Ge3SeTe2 (P3m1), -1.2% biaxial strain in the (0001) plane by PBEsol => energy relative to the unstrained cell 2.398 meV/atom, mean in-plane stress, positive in tension -1.313 GPa